DFT results

Rb$_{3}$KC$_{2}$O$_{6}$ [No. 164]; DFT (r2SCAN); Rb 4p orbital occupancy per atom 6.0; normalized first moment of the occupied Rb 4p projected density of states about the VBM -9.86 eV; K 3p orbital occupancy per atom 6.0; normalized first moment of the occupied K 3p projected density of states about the VBM -12.37 eV; C 2p orbital occupancy per atom 1.4; normalized first moment of the occupied C 2p projected density of states about the VBM -5.70 eV
anti-K2NiF4-type Bi$_{2}$Ca$_{4}$O, electrons in the conduction band; HSE06 + spin-orbit coupling; Seebeck coefficient S at T = 600 K and doping concentration 1e+18 cm⁻³ -436 μV K⁻¹; Seebeck coefficient S at T = 600 K and doping concentration 1e+19 cm⁻³ -245 μV K⁻¹; Seebeck coefficient S at T = 600 K and doping concentration 1e+20 cm⁻³ -105 μV K⁻¹
SnK$_{2}$SeTe [No. 11]; DFT (PBEsol); formation energy -0.8 eV atom⁻¹
YbCd [Pm-3m]; DFT (r2SCAN); zero-point volume expansion 0.31 % of volume; volume V at room temperature 26.63 Å^3/atom; ρ(300 K) 8.90 g cm⁻³; B$_{static}$ 44 GPa; bulk modulus of elasticity at 0 K 43 GPa; bulk modulus of elasticity at room temperature 41 GPa
Co$_{5}$Ru [No. 189]; DFT (LDA) (remark: doubtful: it includes the strain energy of another functional's geometry); formation energy 0.1 eV atom⁻¹
ordered Mo$_{1.5}$W$_{1.5}$Si [No. 148], 2 + 2 superlattice; vdW-DF3-opt1; volume 15 Å^3/atom
IrTlRb$_{2}$O$_{4}$ [No. 119]; DFT (r2SCAN); Rb 4p orbital occupancy per atom 5.9; normalized first moment of the occupied Rb 4p projected density of states about the VBM -10.39 eV; Tl 6s orbital occupancy per atom 1.8; normalized first moment of the occupied Tl 6s projected density of states about the VBM -4.36 eV; Tl 6p orbital occupancy per atom 0.6; normalized first moment of the occupied Tl 6p projected density of states about the VBM -3.32 eV
GaNbTa$_{2}$ [No. 123]; DFT (r2SCAN); intensity reflection coefficient at 450 nm 58 %; intensity reflection coefficient at 550 nm 57 %; intensity reflection coefficient at 633 nm 56 %; intensity reflection coefficient at 650 nm 57 %
Sn$_{3}$Ba [No. 194]; r²SCAN with the coupling to phonons; electronic specific heat coefficient γ calculated with r2SCAN 6.40 mJ/(mol K²)
NbTaSi$_{2}$N$_{6}$ [No. 156]; DFT (r2SCAN); density ρ 5.85 g cm⁻³; signed distance to the hull of all other phases (positive above) 196 meV per atom; cohesive energy 6.27 eV atom⁻¹
Ga$_{2}$CaI$_{8}$ [No. 12]; r²SCAN+rVV10; shortest Ga–I distance 2.52 angstrom; shortest Ca–I distance 3.11 angstrom
AlB2-type HfB2 [P6/mmm]; r²SCAN, Reuss's bound at 300 K; bulk modulus 247 GPa; vs expt.: bulk modulus = 222 GPa
MgNaCsO$_{2}$ [No. 15]; r²SCAN-L; formation energy -1.9 eV atom⁻¹
InSr$_{2}$LiB$_{4}$O$_{10}$ [No. 14]; hybrid DFT (HSE06); calculated bandgap energy 5.9 eV
Mg7Zn5O12 [P4/mmm]; HSE06 with spin-orbit coupling where it matters, over all directions; electron effective mass m* 0.31 mₑ
BaNb4O11 [P6322]; r²SCAN shifted to the HSE06 gap; n$_{o}$(589 nm) 2.33; n$_{c}$(589 nm) 2.43